harmonic phonons (r²SCAN+U, with PBEsol+U's Born charges) predicts that Li2CuCoO4 (space group R-3m) has an average vibrational frequency from r2SCAN with a Hubbard U correction of 398 cm-1, an upper limit of the r²SCAN+U phonon spectrum of 671 cm-1, a phonon zero-point energy EZP from r2SCAN with a Hubbard U correction of 74.1 meV/atom and a vibrational heat capacity Cv at 298 K from r2SCAN+U harmonic phonons of 146.4 J/(mol K).